With r²SCAN, we obtain for ZrCuSi₂ (P4/nmm) a volume of 15.5 Å³/atom.
With r2SCAN+rVV10, we obtain for C₁₃H₉N₅O₅Zn (C2/c) a formation energy of -0.22 eV/atom.
With MACE-MPA-0 (machine-learned potential), we obtain for NaAl2S3I (Cm) (-0.75% biaxial strain in the (001) plane) a volume of 26.6 Å³/atom.
With r²SCAN, we obtain for melt-quenched amorphous germanium-tellurium-selenium (30 at.% Ge, 43 at.% Te and 27 at.% Se) (remark: a learned potential made the glass) a static dielectric constant of 20.405.
With r²SCAN, we obtain for WFe₄Pt (F4̄3m) a nearest neighbours (Fe–Fe) of 2.36 Å, a nearest neighbours (Fe–Pt) of 2.79 Å and a nearest neighbours (W–Fe) of 2.79 Å.
Calculations on Bi₂S₆O₂₁ (P1̄) with r2SCAN+rVV10 shifted to the HSE06 gap yield a refractive index at long wavelengths of 1.75, an electronic permittivity of 3.08, a refractive index at 589 nm of 1.78, a birefringence at long wavelengths of 0.026, a birefringence at 589 nm of 0.028 and a Abbe number of 48.
Calculations on LaZn₂Ge₂ (I4/mmm) with r²SCAN yield a plasma frequency of 6.47 eV, a rms Fermi velocity of 10.7 ×10⁵ m/s, a resistivity times mean free path of 13.3 ×10⁻¹⁶ Ω m², a lowest plasma frequency of 2.80 eV, a highest plasma frequency of 7.67 eV and a resistivity times mean free path along best axis of 9.71 ×10⁻¹⁶ Ω m².
Calculations on a complex of a strontium-on-zirconium substitution and a strontium-on-zirconium substitution in monoclinic ZrO₂ with HSE (remark: the host may rearrange around Sr_Zr–Sr_Zr(-2)) yield a net spin moment (charge -2) of 0 μB.
Calculations on KRa₄F₁₀ (I4/m) with r²SCAN yield a nearest neighbours (Ra–F) of 2.72 Å and a nearest neighbours (K–F) of 2.81 Å.
With r2SCAN+rVV10, we obtain for YH2Br (P-3m1) (at 600 K) a median speed (heat carriers along the worst direction) of 2.3 km/s and a median lifetime (heat carriers along the worst direction) of 41 ps.
Calculations on Na₃Sc₂Se₃ (R3̄m) (spin-orbit: if heavy) with r²SCAN yield a resistivity at 300 K of a square wire 8 nm wide in r2SCAN, with any correction for spin-orbit coupling of 37.6 μΩ cm.
Calculations on Al on Zn's site in MgZnTe2 (P-4m2) (in the growth that favours it most) with r2SCAN+rVV10 with HSE06 band edges (remark: further charges may be stable) yield a formation energy with Fermi level at valence band top (charge +1) of -1.21 eV and a formation energy with Fermi level at valence band top (charge -1) of 3.52 eV.
Calculations on BaS₃ (Aea2) (uniaxially strained by -2.4% along [010]) with GGA-PBEsol yield a lowest optical phonon at the zone centre (negative if imaginary) of 44.63 cm⁻¹.
Calculations on Hf4ZrGa (C2/m) with r²SCAN yield a resistivity times mean free path along worst axis of 20.8 ×10⁻¹⁶ Ω m².
Calculations on Ti2Co2Sn (R-3m) with r²SCAN yield a reflectance (450 nm) of 56 %, a reflectance (550 nm) of 53 %, a reflectance (633 nm) of 55 % and a reflectance (650 nm) of 56 %.
Calculations on fluorine at an interstitial site in melt-quenched amorphous SrTiO₃ (mean of the individual site values, E_F at the valence band top, Δμ = 0 relative to the F₂ molecule) with HSE (remark: this method failed its lab check; a learned potential made the glass) yield a formation energy (charge 0) of -1.79 eV and a formation energy (charge -1) of -0.70 eV.
Calculations on V₆C₃N₂ (C2/m) with PET-OMAD-S (machine-learned potential) yield a lowest optical phonon at the zone centre (negative if imaginary) of 224.6 cm⁻¹.
Calculations on TaS (P63/mmc) with r²SCAN yield a density of states within about 0.4 eV of the Fermi level of 0.546 states/eV per atom and a highest zone-centre vibration of the computed cell of 373.8 cm⁻¹.
With r²SCAN, we obtain for Ti₄C₂SbS (P6̄m2) a unscreened plasma energy of free electrons of 3.90 eV, a least unscreened plasma energy over polarisations of 2.63 eV, a lowest plasmon of 7.16 eV, a plasmonic quality −ε1/ε2 at 633 nm of 0.17, a sunlight absorbed by an opaque piece of 44 % and a daylight through a 10 nm film of 32 %.
Calculations on CuMn₂Br₅ (Cm) with HSE yield a sizes of the largest moments within atomic spheres (Mn) of 4.42 μB.
With GGA-PBEsol, we obtain for BaZrN₂O₈ (P3̄m1) an electron effective mass of 0.77 m_e.
Calculations on BaCa₂SbP (P4mm) with r2SCAN+rVV10 yield a formation energy of -1.23 eV/atom.
With r²SCAN, we obtain for Sc₂ZrN₃ (Immm) a unscreened plasma energy of free electrons of 5.62 eV, a least unscreened plasma energy over polarisations of 5.47 eV, a lowest plasmon of 2.04 eV, a width of clear window above plasmon of 0.62 eV, a plasmonic quality −ε1/ε2 at 633 nm of 1.2 and a sunlight absorbed by an opaque piece of 41 %.
Calculations on Y₆IrSi₂ (P6̄2m) with r²SCAN yield a sizes of spin moments (with spin-orbit coupling, Y) of 0.12 μB and a net spin moment (with spin-orbit coupling) of 1.59 μB per formula unit.
With LDA, we obtain for the (11-20) surface of CdInPSe (R3m) (10.5 Å film) a computed band gap of 1.02 eV.
With HSE, we obtain for ordered Cd₀.₅Hg₀.₅Se₀.₅Te₀.₅ (R3m) (+2% isotropic strain within the (0001) plane) a computed smallest direct gap of 0.250 eV, an energy relative to the unstrained cell of 6.246 meV/atom and a mean in-plane stress, positive in tension of 1.522 GPa.
Calculations on Ca₄ScO₄N (I4/mmm) with r2SCANh yield a computed band gap of 2.05 eV.
With r2SCAN+rVV10, we obtain for Y6Rh2AuTe3 (C2/m) an elastic constant (C46) of 16.7 GPa.
With r²SCAN, we obtain for Sc₂AlSnC (P4/mmm) a resistivity times mean free path along worst axis of 15.4 ×10⁻¹⁶ Ω m².
With r²SCAN, we obtain for Nb2Ru3In2 (R-3m) a mean Bader basin volume (Nb) of 13.9 Å³, a mean Bader basin volume (Ru) of 18.9 Å³ and a mean Bader basin volume (In) of 20.0 Å³.
With r²SCAN, we obtain for Sc3MgAg4 (P4/mmm) a plasma frequency of 4.79 eV, a rms Fermi velocity of 5.03 ×10⁵ m/s, a resistivity times mean free path of 11.7 ×10⁻¹⁶ Ω m², a lowest plasma frequency of 4.69 eV, a highest plasma frequency of 4.83 eV and a resistivity times mean free path along best axis of 11.5 ×10⁻¹⁶ Ω m².
Calculations on ZrTi₂Pd₈ (C2/m) with r²SCAN yield a reflectance (450 nm) of 53 %, a reflectance (550 nm) of 53 %, a reflectance (633 nm) of 53 % and a reflectance (650 nm) of 53 %.